Computed values

r²SCANh predicts that MoO3Y (space group Pnma) has a unit-cell volume of 242.4 Å³ and a number of formula units Z of 4. PET-MAD-S 1.6 (machine-learned potential) gives C4Ta3Zr (space group P-6m2) a unit-cell volume (8 atoms) of 92.59 Å³. r²SCAN predicts that wurtzite aluminum nitride (space group P6_3mc) has a unit-cell volume (4 atoms) of 41.64 Å³. r²SCAN gives CdHgS6Zn4 (space group P3m1) a unit-cell volume of 258.0 Å³ and a number of atoms in the cell of 12.